First-principles data

Compound & Space group & Theory & Remark & Surface semilocal electron affinity [eV] & Surface semilocal ionisation energy [eV] \\
\hline
LaDyO$_3$(100) slab & Pnma & r²SCAN+rVV10 & 4f levels left out & 0.88 & 5.83 \\
Bi$_2$WO$_6$(20$\bar{1}$) slab & C2/m & r²SCAN+rVV10 & - & 4.64 & 6.99 \\
Cu$_2$BeSnTe$_4$(100) slab & I$\bar{4}$ & r²SCAN+rVV10 & a learned potential puts a cut that couldn't be used 0.11 J/m² lower & 4.73 & 4.99 \\